## orthorhombic VRuAs (Pnma)
r²SCAN results
unit cell volume (12 atoms): 175.2 Å³
volume per atom: 14.60 Å³

## monoclinic Ga2Al2B2As5P (C2)
PBEsol results
remark: doubtful: it relaxed to a cell whose proportions differ from the given one's by over 8%
cell volume (24 atoms): 457.7 Å³
volume per atom: 19.07 Å³

## tetragonal Cu4TiTe4 (I-42m)
PET-MAD-S 1.6 (machine-learned potential) results
volume of the conventional unit cell: 429.2 Å³
number of atoms in the cell: 18
volume per atom: 23.84 Å³

## tetragonal RuNiCuAl2 (I4mm)
PET-OMat-S (machine-learned potential) results
unit-cell volume: 127.3 Å³
number of atoms in the cell: 10

## rhombohedral Hf3Al4C6 (R-3m)
r²SCAN results
unit-cell volume (hexagonal axes, 39 atoms): 463.7 Å³

## tetragonal CuPt (P4/mmm)
PET-MAD-S 1.6 (machine-learned potential) results
unit cell volume: 27.00 Å³
number of atoms in the cell: 2

## tetragonal Cs2Bi2O5 (P4/mmm)
r²SCAN results
volume of the unit cell (Z = 1): 178.7 Å³
volume per atom: 19.85 Å³

## rhombohedral LiCu3Bi8Te2 (R3m)
r2SCAN+rVV10 results
unit-cell volume (hexagonal axes, 42 atoms): 1210 Å³
volume per atom: 28.81 Å³

## orthorhombic CrO3 (Ama2)
LDA results
cell volume (Z = 4): 202.0 Å³

## Li4CuPBrCl (Imm2)
PBEsol results
unit-cell volume (16 atoms): 328.5 Å³

## orthorhombic RbGaO2 (Pna2_1)
r²SCAN results
conventional cell volume (16 atoms): 262.9 Å³

## 3R-MoSSe
GFN1-xTB (tight binding) results
remark: doubtful: it relaxed to a cell whose proportions differ from the given one's by over 8%
volume of the unit cell (hexagonal axes): 167.7 Å³
number of atoms in the cell: 9

## rhombohedral LuGaO3 (R3c)
r²SCAN results
volume of the unit cell (hexagonal axes, Z = 6): 334.8 Å³

## tetragonal Ti3WRu2 (P4/mmm)
PBEsol results
volume of the unit cell: 87.57 Å³
number of formula units Z: 1

## cubic Ba2AlNbO6 (Fm-3m)
PET-MAD-S 1.6 (machine-learned potential) results
volume of the unit cell (40 atoms): 507.7 Å³
volume per atom: 12.69 Å³

## monoclinic Ti4Al3Si4Ge (C2)
PET-OMat-S (machine-learned potential) results
cell volume V (24 atoms): 365.6 Å³
volume per atom: 15.23 Å³

## rhombohedral Al2SbAs (R-3m)
PBEsol results
cell volume V (hexagonal axes): 644.0 Å³
number of formula units Z: 6

## monoclinic BaN6 (P2_1/m)
PBEsol+D3 results
volume of the unit cell (Z = 2): 220.9 Å³

## orthorhombic CsBa2PtAu2 (Cmcm)
PBE results
conventional cell volume (Z = 4): 843.6 Å³

## CuCoPd2As2 (P-4m2)
HSE06 results
volume of the unit cell (6 atoms): 88.86 Å³

## monoclinic Sb4S4I3Cl (Cm)
rVV10 results
cell volume: 738.8 Å³
number of formula units Z: 2

## Sc5Pb3 (P63/mcm)
r²SCAN results
unit cell volume: 388.2 Å³
number of formula units Z: 2

## orthorhombic AgTaSe3 (Cmcm)
r²SCAN results
unit cell volume: 427.8 Å³
number of formula units Z: 4
volume per atom: 21.39 Å³

## hexagonal Al (P6/mmm)
r²SCAN results
cell volume V: 49.27 Å³
number of atoms in the cell: 3